First-principles data

Task: estimate the r2SCAN+rVV10 with HSE06 band edges result for a gadolinium-for-tungsten substitution (GdW) in ordered W0.5Mo0.5Se2 [P-6m2, #187] (remark: further charges may be stable).
Answer: unpaired electrons outside 4f shells (charge 0) 3

Q: What does r2SCAN with HSE06 band edges give for a terbium-for-sodium substitution (TbNa) in sodium copper zirconium sulfide (NaCuZrS3) [Cmcm, #63] (remark: further charges may be stable)?
A: The unpaired electrons outside 4f shells (charge +2) is 0.00 and the unpaired electrons outside 4f shells (charge +1) is 1.